DFT results

Calculations on Ni(SO$_{4}$)$_{2}$ in No. 146 with r²SCAN+U yield a unit cell volume (hexagonal axes, 99 atoms) of 1346 Å³ and a volume per atom of 13.60 Å³.
With GGA-PBE, we obtain for hcp strontium a cell volume V (2 atoms) of 110.4 Å³.
Calculations on Zr$_{2}$Cr$_{2}$WRe in No. 12 with SevenNet-l3i5 (machine-learned potential) yield a conventional cell volume of 202.0 Å³ and a number of atoms in the cell of 12.
With GGA-PBEsol, we obtain for TiVGe$_{4}$ in No. 22 a unit cell volume (Z = 4) of 356.0 Å³.